First-principles data

| Formula | Space group | System | Theory | Ir isomer shift δ (vs. Ir metal) [mm/s] |
|---|---|---|---|---|
| MoIr2Zn | P4/mmm | 193Ir Mössbauer spectrum | r2SCAN | 0.43 |
| IrPd5Zn6 | No. 65 | 193Ir Mössbauer spectrum | r2SCAN | -0.94 |
| Ba3InRuIrO9 | P63mc | 193Ir Mössbauer spectrum | r2SCAN | -0.75 |
| NiRh14Ir | No. 38 | 193Ir Mössbauer spectrum | r2SCAN | 0.77 |
| CaYIrGa | No. 38 | 193Ir Mössbauer spectrum | r2SCAN | 1.69 |
| La4IrPdTe2 | No. 10 | 193Ir Mössbauer spectrum | r2SCAN+rVV10 | 3.68 |
| AgPdIrF6 | No. 102 | 193Ir Mössbauer spectrum | r2SCAN | -2.98 |
| ScMgIr2Ga2 | P-3m1 | 193Ir Mössbauer spectrum | r2SCAN | 0.41 |
| LaIrPN | No. 129 | 193Ir Mössbauer spectrum | r2SCAN | -0.79 |
| La2IrZn3Ge4 | P-4m2 | 193Ir Mössbauer spectrum | r2SCAN | -0.49 |
| MgNbIr2 | No. 139 | 193Ir Mössbauer spectrum | r2SCAN | 0.81 |
| Y3Mg2Ir2PtZn | No. 38 | 193Ir Mössbauer spectrum | r2SCAN | 2.14 |